Calculated properties

Calculations on beta-Mg₃As₂ with HSE06 with spin-orbit coupling where it matters, at 300 K yield a density-of-states mass of the holes in HSE06 of 0.52 mₑ.